DFT results

At the r2SCAN meta-GGA level, RbCuGaF6 (No. 5) (evaluated at temperature T = 300 K) shows a Λ_median of heat-carrying phonons of 7.8 nm, a median group velocity of heat-carrying phonons of 1.9 km/s and a κ-weighted median phonon relaxation time of 3.9 ps.
According to r2SCAN meta-GGA, Na2Sb4O7 (No. 15) (evaluated at temperature T = 300 K) has a Λ_median of heat-carrying phonons of 16 nm, a median group velocity of heat-carrying phonons of 1.8 km/s and a κ-weighted median phonon relaxation time of 10 ps.
At the r2SCAN meta-GGA level, LiNbO3-type lithium metatantalate (evaluated at temperature T = 300 K) shows a Λ_median of heat-carrying phonons of 20 nm, a median group velocity of heat-carrying phonons of 3.1 km/s and a κ-weighted median phonon relaxation time of 6.3 ps.
At the r2SCAN meta-GGA level, Na2Cu3Ge4O12 (No. 2) (evaluated at temperature T = 600 K) shows a Λ_median of heat-carrying phonons of 6.0 nm, a median group velocity of heat-carrying phonons of 2.4 km/s and a κ-weighted median phonon relaxation time of 2.3 ps.